Calculated properties

- HfZrRu (space group I4mm): DFT (r2SCAN) unscreened plasma frequency 4.45 eV, root-mean-square Fermi velocity 3.95 ×10⁵ m/s, product of resistivity and mean free path 10.5 ×10⁻¹⁶ Ω m², minimum plasma energy ħω_p 3.04 eV, largest principal value of ω_p 5.00 eV, ρλ product along the best axis 8.36 ×10⁻¹⁶ Ω m²
- Cu3Au12Al (space group No. 123): DFT (r2SCAN) unscreened plasma frequency 6.54 eV, root-mean-square Fermi velocity 9.53 ×10⁵ m/s, product of resistivity and mean free path 11.4 ×10⁻¹⁶ Ω m², minimum plasma energy ħω_p 6.54 eV, largest principal value of ω_p 6.55 eV, ρλ product along the best axis 11.2 ×10⁻¹⁶ Ω m²
- ordered SrMg2Sn1.5Ge0.5 (space group No. 115): DFT (r2SCAN) unscreened plasma frequency 4.29 eV, root-mean-square Fermi velocity 9.14 ×10⁵ m/s, product of resistivity and mean free path 28.4 ×10⁻¹⁶ Ω m², minimum plasma energy ħω_p 0.78 eV, largest principal value of ω_p 5.22 eV, ρλ product along the best axis 19.4 ×10⁻¹⁶ Ω m²
- In5Ge (space group Cmmm): DFT (r2SCAN) unscreened plasma frequency 7.89 eV, root-mean-square Fermi velocity 11.6 ×10⁵ m/s, product of resistivity and mean free path 9.79 ×10⁻¹⁶ Ω m², minimum plasma energy ħω_p 5.83 eV, largest principal value of ω_p 9.03 eV, ρλ product along the best axis 7.69 ×10⁻¹⁶ Ω m²
- MoPd8Pt2 (space group No. 2): DFT (r2SCAN) unscreened plasma frequency 3.17 eV, root-mean-square Fermi velocity 2.64 ×10⁵ m/s, product of resistivity and mean free path 14.7 ×10⁻¹⁶ Ω m², minimum plasma energy ħω_p 2.93 eV, largest principal value of ω_p 3.31 eV, ρλ product along the best axis 13.8 ×10⁻¹⁶ Ω m²
- CrCo6Ga5 (space group No. 65): DFT (r2SCAN) unscreened plasma frequency 2.98 eV, root-mean-square Fermi velocity 3.09 ×10⁵ m/s, product of resistivity and mean free path 18.6 ×10⁻¹⁶ Ω m², minimum plasma energy ħω_p 1.94 eV, largest principal value of ω_p 3.86 eV, ρλ product along the best axis 11.7 ×10⁻¹⁶ Ω m²
- Nb5Pd4Pt (space group No. 123): DFT (r2SCAN) unscreened plasma frequency 6.06 eV, root-mean-square Fermi velocity 5.61 ×10⁵ m/s, product of resistivity and mean free path 8.17 ×10⁻¹⁶ Ω m², minimum plasma energy ħω_p 5.19 eV, largest principal value of ω_p 6.45 eV, ρλ product along the best axis 7.30 ×10⁻¹⁶ Ω m²
- NdRhGe2 (space group No. 63): DFT (r2SCAN) unscreened plasma frequency 4.92 eV, root-mean-square Fermi velocity 6.57 ×10⁵ m/s, product of resistivity and mean free path 14.1 ×10⁻¹⁶ Ω m², minimum plasma energy ħω_p 2.83 eV, largest principal value of ω_p 6.01 eV, ρλ product along the best axis 9.69 ×10⁻¹⁶ Ω m²
- Hf2TiNi2Pd2As4 (space group No. 6): DFT (r2SCAN) unscreened plasma frequency 0.88 eV, root-mean-square Fermi velocity 2.26 ×10⁵ m/s, product of resistivity and mean free path 147 ×10⁻¹⁶ Ω m², minimum plasma energy ħω_p 0.56 eV, largest principal value of ω_p 1.18 eV, ρλ product along the best axis 81.6 ×10⁻¹⁶ Ω m²
- Ag5In2Ga4 (space group C2/m): DFT (r2SCAN) unscreened plasma frequency 5.94 eV, root-mean-square Fermi velocity 9.02 ×10⁵ m/s, product of resistivity and mean free path 13.4 ×10⁻¹⁶ Ω m², minimum plasma energy ħω_p 5.58 eV, largest principal value of ω_p 6.20 eV, ρλ product along the best axis 13.0 ×10⁻¹⁶ Ω m²
- BaCu2Sn2 (space group No. 12): DFT (r2SCAN) unscreened plasma frequency 3.87 eV, root-mean-square Fermi velocity 5.79 ×10⁵ m/s, product of resistivity and mean free path 20.7 ×10⁻¹⁶ Ω m², minimum plasma energy ħω_p 3.35 eV, largest principal value of ω_p 4.20 eV, ρλ product along the best axis 18.1 ×10⁻¹⁶ Ω m²
- La2U2Se9 (space group No. 51): r2SCAN+rVV10 unscreened plasma frequency 3.43 eV, root-mean-square Fermi velocity 7.95 ×10⁵ m/s, product of resistivity and mean free path 40.4 ×10⁻¹⁶ Ω m², minimum plasma energy ħω_p 0.17 eV, largest principal value of ω_p 4.89 eV, ρλ product along the best axis 19.4 ×10⁻¹⁶ Ω m²
- Ni2VGa (space group No. 225): DFT (r2SCAN) unscreened plasma frequency 3.58 eV, root-mean-square Fermi velocity 2.87 ×10⁵ m/s, product of resistivity and mean free path 11.2 ×10⁻¹⁶ Ω m²
- LuPdAs (space group No. 189): DFT (r2SCAN) unscreened plasma frequency 1.38 eV, root-mean-square Fermi velocity 3.72 ×10⁵ m/s, product of resistivity and mean free path 103 ×10⁻¹⁶ Ω m², minimum plasma energy ħω_p 1.11 eV, largest principal value of ω_p 1.80 eV, ρλ product along the best axis 62.5 ×10⁻¹⁶ Ω m²
- Ba5Sn3 (space group No. 140): DFT (r2SCAN) unscreened plasma frequency 0.80 eV, root-mean-square Fermi velocity 2.33 ×10⁵ m/s, product of resistivity and mean free path 192 ×10⁻¹⁶ Ω m², minimum plasma energy ħω_p 0.53 eV, largest principal value of ω_p 0.91 eV, ρλ product along the best axis 153 ×10⁻¹⁶ Ω m²
- Ba3PtAu (space group Cmmm): DFT (r2SCAN) unscreened plasma frequency 1.85 eV, root-mean-square Fermi velocity 2.51 ×10⁵ m/s, product of resistivity and mean free path 41.0 ×10⁻¹⁶ Ω m², minimum plasma energy ħω_p 1.71 eV, largest principal value of ω_p 2.03 eV, ρλ product along the best axis 36.2 ×10⁻¹⁶ Ω m²
- CaLa3Sn12 (space group No. 123): DFT (r2SCAN) unscreened plasma frequency 5.99 eV, root-mean-square Fermi velocity 8.28 ×10⁵ m/s, product of resistivity and mean free path 12.5 ×10⁻¹⁶ Ω m², minimum plasma energy ħω_p 5.90 eV, largest principal value of ω_p 6.15 eV, ρλ product along the best axis 12.0 ×10⁻¹⁶ Ω m²
- Pd2CuAu (space group No. 160): DFT (r2SCAN) unscreened plasma frequency 6.00 eV, root-mean-square Fermi velocity 6.13 ×10⁵ m/s, product of resistivity and mean free path 9.15 ×10⁻¹⁶ Ω m², minimum plasma energy ħω_p 5.11 eV, largest principal value of ω_p 6.40 eV, ρλ product along the best axis 7.53 ×10⁻¹⁶ Ω m²
- LaIr2Al5 (space group No. 71): DFT (r2SCAN) unscreened plasma frequency 4.78 eV, root-mean-square Fermi velocity 6.22 ×10⁵ m/s, product of resistivity and mean free path 14.2 ×10⁻¹⁶ Ω m², minimum plasma energy ħω_p 3.79 eV, largest principal value of ω_p 5.46 eV, ρλ product along the best axis 10.8 ×10⁻¹⁶ Ω m²
- YbMo6S8 (space group R-3): DFT (r2SCAN) unscreened plasma frequency 1.39 eV, root-mean-square Fermi velocity 1.21 ×10⁵ m/s, product of resistivity and mean free path 37.8 ×10⁻¹⁶ Ω m², minimum plasma energy ħω_p 1.26 eV, largest principal value of ω_p 1.61 eV, ρλ product along the best axis 28.0 ×10⁻¹⁶ Ω m²
- La2Sc3Si4 (space group Pnma): DFT (r2SCAN) unscreened plasma frequency 1.45 eV, root-mean-square Fermi velocity 1.56 ×10⁵ m/s, product of resistivity and mean free path 39.7 ×10⁻¹⁶ Ω m², minimum plasma energy ħω_p 1.24 eV, largest principal value of ω_p 1.62 eV, ρλ product along the best axis 34.0 ×10⁻¹⁶ Ω m²
- SrBi2Cu2O4Te2 (space group No. 139): r2SCAN+rVV10 unscreened plasma frequency 2.72 eV, root-mean-square Fermi velocity 4.07 ×10⁵ m/s, product of resistivity and mean free path 31.7 ×10⁻¹⁶ Ω m², minimum plasma energy ħω_p 0.80 eV, largest principal value of ω_p 3.28 eV, ρλ product along the best axis 22.4 ×10⁻¹⁶ Ω m²
- TiPdZn (space group No. 164): DFT (r2SCAN) unscreened plasma frequency 2.80 eV, root-mean-square Fermi velocity 3.64 ×10⁵ m/s, product of resistivity and mean free path 23.9 ×10⁻¹⁶ Ω m², minimum plasma energy ħω_p 2.69 eV, largest principal value of ω_p 2.85 eV, ρλ product along the best axis 23.1 ×10⁻¹⁶ Ω m²
- Pt2Ge3 (space group No. 194): DFT (r2SCAN) unscreened plasma frequency 5.51 eV, root-mean-square Fermi velocity 7.92 ×10⁵ m/s, product of resistivity and mean free path 13.4 ×10⁻¹⁶ Ω m², minimum plasma energy ħω_p 4.48 eV, largest principal value of ω_p 5.96 eV, ρλ product along the best axis 11.5 ×10⁻¹⁶ Ω m²
- Ti3Ni12Ga (space group No. 187): DFT (r2SCAN) unscreened plasma frequency 2.09 eV, root-mean-square Fermi velocity 1.84 ×10⁵ m/s, product of resistivity and mean free path 28.4 ×10⁻¹⁶ Ω m², minimum plasma energy ħω_p 1.90 eV, largest principal value of ω_p 2.18 eV, ρλ product along the best axis 26.6 ×10⁻¹⁶ Ω m²
- Sc6Ag5Zn (space group No. 65): DFT (r2SCAN) unscreened plasma frequency 4.17 eV, root-mean-square Fermi velocity 4.43 ×10⁵ m/s, product of resistivity and mean free path 13.2 ×10⁻¹⁶ Ω m², minimum plasma energy ħω_p 4.08 eV, largest principal value of ω_p 4.29 eV, ρλ product along the best axis 12.7 ×10⁻¹⁶ Ω m²
- GaCr3N2 (space group Cmcm): DFT (r2SCAN) unscreened plasma frequency 2.42 eV, root-mean-square Fermi velocity 2.72 ×10⁵ m/s, product of resistivity and mean free path 26.3 ×10⁻¹⁶ Ω m², minimum plasma energy ħω_p 1.31 eV, largest principal value of ω_p 3.37 eV, ρλ product along the best axis 15.7 ×10⁻¹⁶ Ω m²
- La2Pd6AsP (space group Pmmn): DFT (r2SCAN) unscreened plasma frequency 3.08 eV, root-mean-square Fermi velocity 4.44 ×10⁵ m/s, product of resistivity and mean free path 24.7 ×10⁻¹⁶ Ω m², minimum plasma energy ħω_p 2.98 eV, largest principal value of ω_p 3.17 eV, ρλ product along the best axis 24.1 ×10⁻¹⁶ Ω m²
- Ba8Ag2Au (space group No. 12): DFT (r2SCAN) unscreened plasma frequency 1.50 eV, root-mean-square Fermi velocity 2.40 ×10⁵ m/s, product of resistivity and mean free path 56.1 ×10⁻¹⁶ Ω m², minimum plasma energy ħω_p 1.18 eV, largest principal value of ω_p 1.88 eV, ρλ product along the best axis 36.5 ×10⁻¹⁶ Ω m²
- Ni8CuB2 (space group No. 12): DFT (r2SCAN) unscreened plasma frequency 3.27 eV, root-mean-square Fermi velocity 2.02 ×10⁵ m/s, product of resistivity and mean free path 11.2 ×10⁻¹⁶ Ω m², minimum plasma energy ħω_p 2.94 eV, largest principal value of ω_p 3.48 eV, ρλ product along the best axis 10.3 ×10⁻¹⁶ Ω m²
- Nb2RuTe4 (space group No. 12): DFT (r2SCAN) unscreened plasma frequency 2.13 eV, root-mean-square Fermi velocity 3.27 ×10⁵ m/s, product of resistivity and mean free path 37.6 ×10⁻¹⁶ Ω m², minimum plasma energy ħω_p 2.00 eV, largest principal value of ω_p 2.25 eV, ρλ product along the best axis 35.7 ×10⁻¹⁶ Ω m²
- Ru2TaIn (space group No. 123): DFT (r2SCAN) unscreened plasma frequency 2.17 eV, root-mean-square Fermi velocity 5.79 ×10⁵ m/s, product of resistivity and mean free path 63.4 ×10⁻¹⁶ Ω m², minimum plasma energy ħω_p 1.32 eV, largest principal value of ω_p 3.26 eV, ρλ product along the best axis 30.9 ×10⁻¹⁶ Ω m²